compound & symmetry & theory & remark & result \\
\hline
B2 HfRu & Pm-3m & DFT (r2SCAN) & - & magnetic moment 0.00 μB per formula unit \\
Cr2Rh3Pt4 & C2/m & DFT (LDA) & not the ground state & total magnetic moment 3.17 μB per formula unit \\
Fe3Co2Pd & P-3m1 & DFT-PBEsol & another spin order may be lower & total magnetization per formula unit 12.05 μ_B \\
Fe$_{5}$MnNi$_{2}$ & P4$_{2}$/mmc & DFT-PBEsol & another spin order may be lower & total magnetic moment 14.49 μB/formula unit \\
B2 RhGa & Pm-3m & DFT (r2SCAN) & - & magnetic moment per formula unit 0.00 μB \\
Cr$_{5}$Mn & Cmmm & DFT (r2SCAN) & doubtful; other calculations of this phase find no net moment & total spin moment 0.93 μB/formula unit \\
BaCGe & Immm & DFT (r2SCAN) & - & magnetic moment 0.00 μB/formula unit \\
CaB6 & Pm-3m & DFT (r2SCAN) & - & magnetic moment per formula unit 0.00 μB \\
As$_{4}$SnSr$_{4}$ & P$\bar{4}$3n & r²SCAN+rVV10 & - & net magnetic moment 0.00 μB/formula unit \\
Ruddlesden–Popper potassium tetrafluoronickelate(II) & - & hybrid DFT (HSE06) & not the ground state & magnetic moment per formula unit 2.00 μB \\
BaB2C6 & Fmm2 & DFT (r2SCAN) & - & net magnetic moment 0.00 μB per formula unit \\
Bi$_{2}$CuSc$_{4}$ & P$\bar{4}$m2 & r²SCAN+rVV10 & the magnetic order is undecided & magnetic moment 1.1 μB per formula unit \\
CaFeOS & P2$_{1}$ & TASK & - & magnetic moment per formula unit 0.00 μB \\
Ge$_{3}$Pt$_{2}$ & Pnma & DFT (r2SCAN) & - & total spin moment 0.00 μB/formula unit \\
BrClTe$_{2}$ & C2/m & r²SCAN+D4 & - & net magnetic moment 0.00 μB per formula unit \\
B2 cobalt monosilicide & - & DFT-PBEsol & - & total magnetic moment 0.48 μB/formula unit \\